First-principles data

According to r2SCAN, Ag1 Au3 Sc2 (space group P4mm) has an electrons per atom (filled shells, Sc 3d) of 1.9, a band centre from the Fermi level (filled shells, Sc 3d) of -2.51 eV, an electrons per atom (filled shells, Ag 4d) of 9.8, a band centre from the Fermi level (filled shells, Ag 4d) of -5.21 eV, an electrons per atom (filled shells, Au 5d) of 9.6 and a band centre from the Fermi level (filled shells, Au 5d) of -4.95 eV.